Calculations on Cr1 Ni1 O4 Pd2 (space group P2/m) with SevenNet-0 (machine-learned potential) yield a volume of the unit cell of 95.67 Å³ and a number of atoms in the cell of 8.

Calculations on Ti6CoCu5 (space group C2/m) with r2SCAN (remark: doubtful) yield a volume of the unit cell (Z = 2) of 340.4 Å³ and a volume per atom of 14.18 Å³.

Calculations on SrMg2Bi2 (space group P-3m1) with LDA yield a unit-cell volume (Z = 1) of 152.9 Å³.

Calculations on AuAgPb3 (space group C2) with PBEsol yield a volume of the conventional unit cell of 501.7 Å³, a number of formula units Z of 4 and a volume per atom of 25.08 Å³.

Calculations on Sn4SiGe5 (space group R3m) with r2SCAN yield a unit-cell volume (hexagonal axes) of 819.0 Å³ and a number of formula units Z of 3.

Calculations on Ir1 La2 Y1 (space group Pnma) with r2SCAN yield a conventional cell volume (16 atoms) of 486.4 Å³.

With PBEsol, we obtain for Bi4 La5 Sb1 (space group I4/m) a unit-cell volume of 696.8 Å³ and a number of formula units Z of 2.

With HSE06, we obtain for Al1 Bi3 Ga4 P2 (space group Cm) a volume of the conventional unit cell (20 atoms) of 534.0 Å³ and a volume per atom of 26.70 Å³.

With PBEsol, we obtain for Ca1 Mg1 O8 W2 (space group I-4) a cell volume of 284.0 Å³ and a number of formula units Z of 2.

With PET-OMat-S (machine-learned potential), we obtain for Ni1 Ru5 Ta2 Ti2 (space group P4mm) a cell volume V of 147.9 Å³ and a number of formula units Z of 1.

Calculations on As4 B2 Ga1 In1 (space group P4/mmm) with PET-OMAD-S (machine-learned potential) yield a volume of the unit cell of 135.8 Å³ and a number of atoms in the cell of 8.

Calculations on Al4 Cu1 Ni2 Pt1 (space group Amm2) with PBEsol yield a cell volume (Z = 2) of 202.8 Å³.

With PET-OMat-S (machine-learned potential), we obtain for Fe4 Ge1 Si3 (space group R3) a volume of the unit cell (hexagonal axes) of 272.9 Å³, a number of formula units Z of 3 and a volume per atom of 11.37 Å³.

With PBEsol, we obtain for Bi2Si2O7 (space group C2/m) a unit-cell volume (Z = 2) of 306.2 Å³.

Calculations on rock-salt ScAs (space group Fm-3m) with PBE yield a unit cell volume (Z = 4) of 165.4 Å³.

With PBEsol, we obtain for Sr2CdPbS4 (space group P2/m) a volume of the conventional unit cell of 197.6 Å³, a number of atoms in the cell of 8 and a volume per atom of 24.71 Å³.

Calculations on vaterite CaCO3 (Ama2 model) with PBEsol yield a conventional cell volume of 244.6 Å³ and a number of atoms in the cell of 20.

With revPBE, we obtain for alpha-Sn (space group Fd-3m) a unit cell volume of 302.1 Å³ and a number of atoms in the cell of 8.

With PBEsol, we obtain for Mg2CdZnO4 (space group Pm) a cell volume V of 103.0 Å³ and a number of formula units Z of 1.

With vdW-DF2, we obtain for AuCu3-type TmIn3 a unit cell volume (4 atoms) of 110.2 Å³.

With r2SCAN+rVV10, we obtain for F5 O2 Ru1 (space group Immm) a unit cell volume of 239.0 Å³, a number of atoms in the cell of 16 and a volume per atom of 14.94 Å³.

With SevenNet-0 (machine-learned potential), we obtain for Fe3N (space group P6322) a cell volume V (8 atoms) of 81.06 Å³ and a volume per atom of 10.13 Å³.

Calculations on C1 Hf2 N1 (space group P4/mmm) with LDA yield a unit cell volume of 46.11 Å³ and a number of formula units Z of 1.

With r2SCAN, we obtain for Be1 Mn1 S3 Tl1 (space group Cmcm) a unit cell volume (Z = 4) of 491.3 Å³.